Computed values

intermetallic La₆AgIn in I4/mmm by r²SCAN → spectral width of the hyperbolic regime 0.00 eV, avg. Im ε_inter for λ from 800 to 2500 nm 56
trigonal SiO₂(10-10)/AlNbO₄(20-1) junction by r2SCAN+rVV10 → minimum interfacial distance 1.64 Å